Simulation summary

DFT-PBEsol run on TiTa2Al (No. 123) finished: lowest zone-center optical phonon frequency (negative if imaginary) = 116.6 cm⁻¹
DFT-PBEsol run on chalcopyrite CuInTe2, external pressure of 6 GPa finished: lowest zone-center optical phonon frequency (negative if imaginary) = 31.28 cm⁻¹
DFT-PBEsol run on ordered AlP0.5As0.5 (No. 156) finished: lowest zone-center optical phonon frequency (negative if imaginary) = 82.64 cm⁻¹, directionally averaged lattice thermal conductivity κL at room temperature = 45.12 W/m-K, 300 K lattice thermal conductivity (LTC) transverse to the c axis = 49.95 W/m-K, c-axis lattice thermal conductivity at room temperature = 35.45 W/m-K, directionally averaged lattice thermal conductivity at room temperature without isotope scattering = 45.12 W/m-K
PET-OMat-S (machine-learned potential) run on CrNbC2 (No. 123) finished: lowest zone-center optical phonon frequency (negative if imaginary) = -39.72 cm⁻¹
PET-OMAD-S+D3(BJ) (machine-learned potential) run on Sn3GeSi2N8 (No. 6) finished: lowest zone-center optical phonon frequency (negative if imaginary) = -65.47 cm⁻¹
MACE-MPA-0 (machine-learned potential) run on Ga (No. 64), external pressure of 5 GPa finished: lowest zone-center optical phonon frequency (negative if imaginary) = 75.71 cm⁻¹
PBE+D3(BJ) run on AgIn (No. 187) finished: lowest zone-center optical phonon frequency (negative if imaginary) = 76.38 cm⁻¹
DFT-PBEsol run on Pb2Ga (I4/mmm) finished: lowest zone-center optical phonon frequency (negative if imaginary) = 35.36 cm⁻¹